| Formula | Symmetry | Case | Functional | Remark | Result | experimental value |
|---|---|---|---|---|---|---|
| AgPt2F11 | I4/mcm | - | r2SCAN meta-GGA | has imaginary modes; may be too low, without LO-TO splitting | maximum phonon frequency 685 cm^-1 | - |
| K3YNb2O8 | P-3m1 | - | DFT (PBEsol) | - | mean atomic volume 17.4 Å³ per atom | - |
| barium zinc pyrophosphate | P-1 | Al_Zn center, in the growth regime where the defect forms most readily | r2SCAN with HSE06 band edges | - | formation energy at the VBM for charge state +1 -3.13 eV; formation energy at the VBM for charge state 0 2.20 eV; formation energy at the VBM for charge state -1 8.23 eV | - |
| Si2Se(010) surface | Cmcm | - | r2SCAN meta-GGA | - | E_surf 0.04 J/m^2 | - |
| MgMoF6 | R-3 | - | r2SCAN+U | - | formation energy relative to the convex hull 0.0 meV atom⁻¹; volumetric mass density 3.67 g/cm3 | - |
| Sr3GeO | Pnma | +1.5% biaxial strain in the (001) plane | r2SCAN meta-GGA | - | directionally averaged hole effective mass (harmonic mean) 0.230 m_0; strain energy E_s 3.159 meV atom⁻¹; average in-plane stress (tensile positive) 1.358 GPa | - |
| α-lithium amide | - | - | r2SCAN meta-GGA | - | C16 0.2 GPa | - |
| CrB-type vanadium monoboride | Cmcm | -1.6% uniaxial deformation along [010] | HSE06 hybrid DFT | - | calculated E_g 0.00 eV | unstrained VB (Cmcm): band gap 0 eV (metallic, no gap) |
| Au(110) deposited on BeO(10-10) | - | - | r2SCAN+rVV10 | this method failed a lab check: work of separation | work of separation per unit area 0.718 J/m^2 | - |
| CsNa2Li4B7O14 | P-1 | - | r2SCAN meta-GGA | - | bulk elastic modulus 58 GPa | - |
| CuFeSe4 | P21/c | - | r2SCAN meta-GGA | - | ρλ figure of merit along the worst transport axis 32.1 ×10⁻¹⁶ Ω m² | - |
| AgIr(SO4)2 | C2/m | n-type carriers | HSE06 with spin–orbit coupling | - | 300 K Seebeck coefficient when doped to 1e+18 carriers per cubic centimeter -736 uV/K; 300 K Seebeck coefficient when doped to 1e+19 carriers per cubic centimeter -538 uV/K; 300 K Seebeck coefficient when doped to 1e+20 carriers per cubic centimeter -339 uV/K; 300 K Seebeck coefficient when doped to 1e+21 carriers per cubic centimeter -139 uV/K | - |